DFT (PBE) gives cubic TiAs [Fm-3m] a unit-cell volume (Z = 4) of 139.8 Å³.
SevenNet-l3i5 (machine-learned potential) gives CaZrV2O8 [I-4m2] a conventional cell volume (Z = 2) of 315.8 Å³.
r2SCAN meta-GGA predicts that sinoite (Si2N2O) has a conventional cell volume of 237.4 Å³ and a number of formula units Z of 4.
DFT-LDA gives rhombohedral CuAlSn2O6 [R3] a cell volume (hexagonal axes, 30 atoms) of 317.7 Å³.
r2SCAN meta-GGA gives SrZnS2 [P63mc] a conventional cell volume of 194.4 Å³ and a number of formula units Z of 2.
r2SCAN+rVV10 predicts that triclinic CsZr2O3N [P-1] has a conventional cell volume (Z = 2) of 260.5 Å³.
DFT (PBEsol) predicts that tetragonal GeIn2S4 [I-4m2] has a volume of the conventional unit cell of 294.4 Å³, a number of formula units Z of 2 and a volume per atom of 21.03 Å³.
r2SCAN meta-GGA gives monoclinic C5Ge4Si7 [Pm] a unit cell volume of 237.3 Å³, a number of atoms in the cell of 16 and a volume per atom of 14.83 Å³.